crystal	symmetry	theory	theoretical band gap [eV]
Ca5La2O6	R-3m	r²SCAN0	0.70